With r2SCAN, we obtain for monoclinic CuHfVO$_{5}$ in No. 14 a unit cell volume (Z = 8) of 681.6 Å³.

Calculations on rhombohedral Li$_{2}$TiCl$_{6}$ in No. 148 with SevenNet-l3i5+D3(BJ) (machine-learned potential) yield a unit cell volume (hexagonal axes) of 557.1 Å³ and a number of formula units Z of 3.